Calculated properties

* LiScHf$_2$O$_6$ (No. 25): PW91 cell volume 140.3 Å³, number of atoms in the cell 10